Calculated properties

[r²SCAN with independent particles and r²SCANh's gap, at long wavelengths] Cu2SiSe3 in Cc, gap: own, wavelength: 589, thickness: 500: static refractive index in the independent-particle approximation = 2.978, long-wavelength birefringence in the independent-particle approximation = 0.125